Simulation summary

Within r2SCAN, Zn2Mn in Fd-3m, #227 is found to have a cell volume (Z = 8) of 345.1 Å³ and a volume per atom of 14.38 Å³.
Within PET-OMAD-S+D3(BJ) (machine-learned potential), TiCl4 in P2/c, #13 is found to have a cell volume of 230.0 Å³ and a number of atoms in the cell of 10.
NiPtRu2 in Pmmm, #47 was studied in r2SCAN, where its cell volume equals 53.35 Å³, its number of formula units Z equals 1 and its volume per atom equals 13.34 Å³.
W2Ta2CN in P2/m, #10 was studied in r2SCAN, where its cell volume (Z = 1) equals 77.89 Å³.